Computed values

According to r2SCAN, Co8 Fe4 Ga1 Si3 (space group Pm-3m) has a volume per atom of 11.1 Å^3/atom.
According to r2SCAN, Bi1 Hg1 O1 Se1 (space group C2) has a lowest Γ-point phonon frequency excluding acoustic modes (imaginary reported as negative) of 15.89 cm⁻¹, an average high-frequency dielectric constant of 9.869 and a zero-frequency electronic refractive index (directional average) of 3.142.
At the PBEsol level, Al3 Au1 Cu1 Ni1 Y3 (space group P-6) shows an E_form of -0.65 eV per atom.
According to HSE06, Li1 Nb1 Pb1 Ru1 (space group F-43m) has a volume per atom of 16.0 Å^3/atom.
At the r2SCAN+SOC level, Li2Cu4S3 (space group C2/m) shows a valence-band spin splitting of 0.00 meV, a valence-band linear Rashba/Dresselhaus spin-splitting coefficient of 0.00 eV Å, a conduction-band spin splitting of 0.00 meV and a conduction-band spin-splitting coefficient α of 0.00 eV Å.
According to r2SCAN+rVV10, O8 S2 Te1 (space group C2/m) has a hole mass 3° off the ab-plane normal of 4.0 m_e, an effective mass of holes at 3° to the a-axis of 8.1 m_e and a mh* along b of 23 m_e.
At the r2SCAN+rVV10 with HSE06 band edges level, S on Hg's site in cinnabar (HgS) (space group P3221) (remark: further charges may be stable) shows a number of singly occupied orbitals in the +2 charge state of 0.00, a number of singly occupied orbitals in the +1 charge state of 1 and a number of singly occupied orbitals in the 0 charge state of 0.00.
According to r2SCAN, As1 Ba1 F5 (space group P-1) has a distance to the convex hull of 0.0 meV/atom, a crystal binding energy relative to isolated atoms of 4.42 eV per atom and a ρ_calc of 4.58 g/cm3.
According to r2SCAN, C4 Pd1 Sc3 (space group Immm) has an avg. Bader charge (Sc) of 1.68 e, an avg. Bader charge (Pd) of -0.24 e and an avg. Bader charge (C) of -1.20 e.
According to r2SCAN, As2 Hf1 Rh7 (space group I4/mmm) has a real dielectric function ε1(633 nm) of 1.4 and an imaginary part of the dielectric function at 633 nm of 26.
According to r2SCAN, Mg2 Pt2 Zn3 (space group C2/m) has an interband contribution to ε2 at 3 eV of 7.6 and an interband contribution to ε2 at 5 eV of 4.9.
According to r2SCAN, HfIrPt2 (space group P4/mmm) has a quadrupole asymmetry parameter for hafnium of 0.00.
At the r2SCAN+rVV10 level, Nb2 O8 Sr3 (space group R-3m) shows a volume per atom of 15.4 Å^3/atom.
At the r2SCAN level, Ag2CdSiS4 (space group Pmn21) shows an avg. Bader charge (Ag) of 0.45 e, an avg. Bader charge (Cd) of 0.98 e, an avg. Bader charge (Si) of 2.68 e and an avg. Bader charge (S) of -1.14 e.
At the r2SCAN+rVV10 and r2SCAN level, Ba2 Bi1 O1 Sb1 Sr2 (space group I4mm) shows a Fröhlich polaron constant α of conduction electrons of 1.05, a stabilisation energy of the electron polaron of 21 meV, an electron-polaron mass m_pol of 0.24 m_e, a Frohlich coupling strength for holes of 1.34, a polaron binding energy for holes of 27 meV and a hole effective mass including the polaron correction of 0.41 m_e.
According to r2SCAN+rVV10, NH4Sm(C2O4)(SO4)·H2O (space group P2_1/c) (remark: 4f levels left out) has a computed direct band gap of 3.93 eV.
According to DD-r2SCANH with spin-orbit coupling, Ba1 N8 O1 Si6 (space group Imm2) has a computed band gap of 6.69 eV.
At the r2SCAN level, the complex formed by a monovacancy and substitutional Al in C (space group Fd-3m) (remark: Al_C–v_C(-3) may not be converged) shows a (-2/-3) level relative to the valence band maximum of 3.29 eV.
At the r2SCAN level, Ca2Mg3Cu (space group P63/mmc) shows a per-atom electron population of the occupied Cu(3d) states of 9.9 and a normalized first moment of the occupied Cu 3d projected density of states about EF of -2.67 eV.
At the r2SCAN+rVV10 level, I1 O2 Pd1 Rb5 (space group P4/mmm) shows an ab-plane hole mass of 7.8 m_e and a hole effective mass along the c axis of 3.4 m_e.
According to MACE-MPA-0 (machine-learned potential), La4 Mg1 Sr1 (space group P4/mmm) has an E_form of 0.00 eV per atom.
According to OFR2, the (10-11) surface of Au3Al2 (space group R-3m) (10.5 Å film) has a computed band gap of 0.00 eV.
At the r2SCAN+D3(BJ) level, Ga1 In1 Te3 (space group Cmc2_1) (+4.5% [100] uniaxial strain) (remark: without LO-TO splitting) shows a top zone-centre optical mode of 232 cm⁻¹.
At the LMBJ level, Y2B2O4SeS (space group Cm) shows a me* of 2.36 m_e.
According to r2SCAN, Nb2BS (space group P63/mmc) has a volume-normalized absorption cross section of a small nanosphere in water (400–700 nm) of 16 μm²/μm³ and a volume-normalized absorption cross section of a small nanosphere in water (700–1350 nm) of 6.5 μm²/μm³.
According to r2SCAN+SOC, Cl2 Pb2 S2 Sn1 (space group C2/m) has a valence-band spin splitting of 0.00 meV, a valence-band linear Rashba/Dresselhaus spin-splitting coefficient of 0.00 eV Å, a conduction-band spin splitting of 0.00 meV and a conduction-band spin-splitting coefficient α of 0.00 eV Å.
According to r2SCAN+D4, As1 S2 Sb2 (space group C2/m) has a B0 of 32 GPa.
At the r2SCAN+U level, K4 O10 U3 (space group Cmmm) shows an energy offset ΔE to the next same-spin valence band of 0.00 eV and a splitting between the highest spin-up and highest spin-down valence states of 0.47 eV.
At the PBEsol level, Ag1 Cr3 O8 (space group C2/m) shows an a-axis lattice constant of 8.415 Å, a b-axis lattice constant of 5.459 Å, a c lattice constant of 6.861 Å, a ρ_calc of 4.136 g/cm3, an average nearest-neighbour interatomic distance of 1.715 Å and a β (conventional cell) of 93.32 degrees.
At the r2SCAN+SOC level, mobile electrons in T-YTaO4 (space group I4_1/a) shows a Seebeck coefficient α for a doping density of 1e+18/cm³ at 900 K of -814 μV/K, a Seebeck coefficient α for a doping density of 1e+19/cm³ at 900 K of -615 μV/K, a Seebeck coefficient α for a doping density of 1e+20/cm³ at 900 K of -417 μV/K and a Seebeck coefficient α for a doping density of 1e+21/cm³ at 900 K of -218 μV/K.
At the r2SCAN level, melt-quenched amorphous lead barium bismuth oxide (Pb0.5Ba0.35Bi0.15O1.075) (remark: a learned potential made the glass) shows a static relative permittivity εr of 15.0.
Experimentally, Rb2Se (Fm-3m) has a cohesive energy of 2.78 eV per atom (heats of formation). According to diffusion Monte Carlo on cohesion (with LDA's fixed nodes), antifluorite Rb2Se has a DMC atomization energy per atom of 2.71 eV per atom.